Task: estimate the r2SCAN+SOC result for holes in Ba2SnSe2S2 in P21/m.
Answer: max. power factor/τ (T = 300 K) 5.5 ×10¹⁰ W/(m K² s), max. power factor/τ (T = 600 K) 12 ×10¹⁰ W/(m K² s) and max. power factor/τ (T = 900 K) 18 ×10¹⁰ W/(m K² s)

Task: estimate the r2SCAN+DMFT at 600 K with a fixed double counting result for Sc2Fe3Ir in P63/mmc (double counting: fixed, bands: r2scan, kelvin: 600).
Answer: magnetic-ion contribution to the states at the poorer edge of the DMFT gap (0 if there is no gap or a wide band sets it) 0.00 %